DFT results

Within HSE06, RbPCl6 (C2/m) is found to have a volume of the conventional unit cell (Z = 2) of 494.9 Å³ and a volume per atom of 30.93 Å³.
tetragonal KN3 (I4/mcm) was studied in PBEsol, where its volume of the conventional unit cell (Z = 4) equals 258.9 Å³.
SnCu<sub>2</sub> (P6<sub>3</sub>/mmc, No. 194) was studied in MS-PBEl, where its volume of the conventional unit cell (6 atoms) equals 92.82 Å³.
Within r2SCAN, NiThSi<sub>2</sub> (Cmcm, No. 63) is found to have a volume of the conventional unit cell (16 atoms) of 277.0 Å³.
TcIr2 (Cmcm) was studied in r2SCAN, where its volume of the conventional unit cell equals 169.3 Å³ and its number of atoms in the cell equals 12.
Al<sub>2</sub>PSb (R3m, No. 160) was studied in LDA, where its volume of the conventional unit cell (hexagonal axes) equals 581.6 Å³ and its number of atoms in the cell equals 24.
Within r²SCAN+U, CrLi<sub>5</sub>Br<sub>8</sub> (Cmmm, No. 65) is found to have a volume of the conventional unit cell of 646.8 Å³, a number of atoms in the cell of 28 and a volume per atom of 23.10 Å³.
Within r2SCAN, Pt6TlGa5 (P-62m) is found to have a volume of the conventional unit cell (Z = 1) of 210.6 Å³.
Within PBEsol, AlScYN<sub>3</sub> (I4mm, No. 107) is found to have a volume of the conventional unit cell of 139.9 Å³ and a number of formula units Z of 2.
PdCd<sub>3</sub> (I4/mmm, No. 139) was studied in BEEF-vdW, where its volume of the conventional unit cell (8 atoms) equals 160.2 Å³.
Within optB86b-vdW, titanium disulphide (R-3m, No. 166) is found to have a volume of the conventional unit cell (hexagonal axes, Z = 3) of 185.8 Å³.
Within r2SCAN, MgAgCa<sub>2</sub> (P2<sub>1</sub>/m, No. 11) is found to have a volume of the conventional unit cell of 232.9 Å³ and a number of atoms in the cell of 8.
Within PET-OMat (a learned potential that was trained on PBE), at its own relaxed structure and not DFT's, Mo2S3 (P21/m) is found to have a volume of the conventional unit cell of 166.6 Å³ and a number of formula units Z of 2.
In<sub>2</sub>Sn<sub>2</sub>STe<sub>4</sub> (P-3m1, No. 164) was studied in LDA, where its volume of the conventional unit cell (Z = 1) equals 256.5 Å³.
Within r2SCAN, CoSc<sub>2</sub>B<sub>6</sub> (Pbam, No. 55) is found to have a volume of the conventional unit cell of 326.9 Å³ and a number of formula units Z of 4.
NpTlK<sub>2</sub>Te<sub>4</sub> (P2/m, No. 10) was studied in r²SCAN+rVV10, where its volume of the conventional unit cell equals 290.2 Å³, its number of formula units Z equals 1 and its volume per atom equals 36.28 Å³.